First-principles data

At the EAM (force field) level, PdNi7 (C2/m) shows a unit-cell volume of 183.4 Å³ and a number of formula units Z of 2.
At the GGA-PBEsol level, MoN (P63/mmc) shows a unit-cell volume (Z = 4) of 78.48 Å³ and a volume per atom of 9.810 Å³.
At the r²SCAN level, Rb2Be2Si2O7 (Pnn2) shows a unit-cell volume of 381.2 Å³ and a number of atoms in the cell of 26.
According to rev-vdW-DF2, La2GeI2 (R-3m) has a unit-cell volume (hexagonal axes, Z = 3) of 556.0 Å³.
According to r²SCAN, ZrVMo (Imma) has a unit-cell volume (Z = 4) of 208.4 Å³.
According to GGA-PBEsol, CoCuAl (I4mm) has a unit-cell volume (Z = 2) of 69.19 Å³.
According to PET-OMat-S (machine-learned potential), GaAlNSb (Pmm2) has a unit-cell volume (4 atoms) of 75.92 Å³.
According to r²SCAN, L12 AgAu3 (Pm-3m) has a unit-cell volume (Z = 1) of 69.76 Å³.
At the r2SCAN+D3(BJ) level, HfSeTe (P3m1) shows a unit-cell volume of 83.75 Å³ and a number of atoms in the cell of 3.
At the vdW-DF2 level, Ga2SbNAs2 (P3m1) shows a unit-cell volume (Z = 2) of 277.6 Å³.
At the TM level, Na3SF (Pm-3m) shows a unit-cell volume of 84.09 Å³ and a number of atoms in the cell of 5.
According to r²SCAN, yellow-phase cesium tin iodide (Pnma) has a unit-cell volume of 909.0 Å³ and a number of atoms in the cell of 20.
At the GGA-PBE level, In3GaSb4 (Cm) shows a unit-cell volume of 557.5 Å³ and a number of formula units Z of 2.
According to PET-OMat-S (machine-learned potential), La4SnSe3 (I4/mmm) has a unit-cell volume (16 atoms) of 485.6 Å³.
According to r²SCAN, LaIrP (I41md) has a unit-cell volume (Z = 4) of 248.4 Å³.
At the r²SCAN level, Hg3SnTe3S (Cm) shows a unit-cell volume of 910.7 Å³ and a number of atoms in the cell of 32.